A dilute Si solute in CuAu-I-type platinum manganese was studied in r2SCAN meta-GGA (remark: it replaces Mn; with a chemical potential of -1.23 eV for the replaced atom), where its solution energy relative to the elemental solute equals -0.16 eV.

C14H12ClNO3 (P-1) was studied in r2SCAN+rVV10 shifted to the HSE06 gap, where its refractive index at 43° from [001] at a wavelength of 589 nm equals 1.63, its refractive index at 589 nm in a direction 35° from the a axis equals 1.84 and its index of refraction at 589 nm along a principal axis tilted 33° from b equals 2.19.